Within r²SCAN+rVV10, CuAgCl2 (space group R3m) is found to have a magnetic moment per formula unit of 0.00 μB.
Within r²SCAN, wurtz-stannite SnMnAg2S4 is found to have a net moment per formula unit of 0.00 μB.
Within r²SCAN, ZnNi4Sc (space group F-43m) is found to have a total magnetic moment of 0.00 μB/formula unit.
Within r²SCAN+rVV10, Ce3NaSe4 (space group Pm-3m) is found to have a total spin moment of 0.00 μB/formula unit.